DFT results

Calculations on LiRhAl2 in No. 225 with DFT-r2SCAN yield an interband ε2 (3 eV) of 7.4 and an interband ε2 (5 eV) of 5.8.
With DFT-r2SCAN, we obtain for Sr2CuAg2 in No. 12 an interband ε2 (0.5 eV) of 67, an interband ε2 (0.75 eV) of 40, an interband ε2 (1 eV) of 26, an interband ε2 (1.25 eV) of 20, an interband ε2 (1.5 eV) of 15 and an interband ε2 (2 eV) of 9.6.
Calculations on ScZrNi in Pnma with DFT-r2SCAN yield an interband ε2 (3 eV) of 17 and an interband ε2 (5 eV) of 8.4.
With DFT-r2SCAN, we obtain for Rh6Ir2Cu in C2/m an interband ε2 (0.5 eV) of 277, an interband ε2 (0.75 eV) of 192, an interband ε2 (1 eV) of 119, an interband ε2 (1.25 eV) of 76, an interband ε2 (1.5 eV) of 56 and an interband ε2 (2 eV) of 33.
With DFT-r2SCAN, we obtain for Hf3Ni4Si2 in P-62m an interband ε2 (3 eV) of 13 and an interband ε2 (5 eV) of 9.3.
Calculations on MoCr4Pt in No. 216 with DFT-r2SCAN yield an interband ε2 (0.5 eV) of 96, an interband ε2 (0.75 eV) of 68, an interband ε2 (1 eV) of 58, an interband ε2 (1.25 eV) of 50, an interband ε2 (1.5 eV) of 45 and an interband ε2 (2 eV) of 40.
Calculations on PtAg in No. 59 with DFT-r2SCAN yield an interband ε2 (0.5 eV) of 25, an interband ε2 (0.75 eV) of 28, an interband ε2 (1 eV) of 27, an interband ε2 (1.25 eV) of 21, an interband ε2 (1.5 eV) of 18 and an interband ε2 (2 eV) of 13.
With DFT-r2SCAN, we obtain for Ca2AgGa7 in No. 99 an interband ε2 (3 eV) of 20 and an interband ε2 (5 eV) of 5.4.
Calculations on InSn4 in No. 65 with DFT-r2SCAN yield an interband ε2 (0.5 eV) of 99, an interband ε2 (0.75 eV) of 67, an interband ε2 (1 eV) of 46, an interband ε2 (1.25 eV) of 48, an interband ε2 (1.5 eV) of 42 and an interband ε2 (2 eV) of 28.
Calculations on MgPtGe in F-43m with DFT-r2SCAN yield an interband ε2 (0.5 eV) of 15, an interband ε2 (0.75 eV) of 17, an interband ε2 (1 eV) of 41, an interband ε2 (1.25 eV) of 21, an interband ε2 (1.5 eV) of 10 and an interband ε2 (2 eV) of 4.2.
With DFT-r2SCAN, we obtain for BaAu10Sb in No. 47 an interband ε2 (0.5 eV) of 70, an interband ε2 (0.75 eV) of 39, an interband ε2 (1 eV) of 36, an interband ε2 (1.25 eV) of 36, an interband ε2 (1.5 eV) of 27 and an interband ε2 (2 eV) of 16.
With DFT-r2SCAN, we obtain for LaRu2B6 in No. 71 an interband ε2 (3 eV) of 12 and an interband ε2 (5 eV) of 9.9.